Computed values

plumboselite (Pb3O5Se) by r2SCAN+rVV10 => bulk modulus 48 GPa
silver copper antimonide AgCuSb2 [#164] by PET-OMat-S (machine-learned potential) => bulk modulus 62 GPa
titanium telluride Ti5Te4 [#87] by r²SCAN => bulk modulus 70 GPa
potassium tantalate [#221] by r2SCAN+rVV10 => bulk modulus 215 GPa; vs observed: bulk modulus = 230 GPa
antifluorite rubidium sulfide [#225] by PBEsol => bulk modulus 18 GPa
niobium cobalt gallium antimonide Nb2Co2GaSb [#115] by r²SCAN => bulk modulus 177 GPa
gold [#225] by PBEsol => bulk modulus 175 GPa; vs observed: bulk modulus = 166 GPa (fcc)
scandium zinc gallium oxide Sc6ZnGaO2 [#225] by r²SCAN => bulk modulus 111 GPa